La2WO6 (space group Pmn21), interstitial H | r2SCAN with HSE06 band edges | trap level Et − Ev (1+/0): 3.50 eV | trap depth Ec − Et (1+/0): 0.84 eV
Y2MgC (space group P63/mmc) | r²SCAN | calculated electronic band gap: 0.00 eV
LaSc2NS2 (space group P-3m1) | PBEsol | bulk modulus B0: 120 GPa
RbLi2YCl6 (space group R-3), +1.8% [0001]/[1-100] shear strain | HSE06 | calculated lowest direct bandgap: 6.850 eV | strain energy: 0.144 meV atom⁻¹ | shear stress component: 0.086 GPa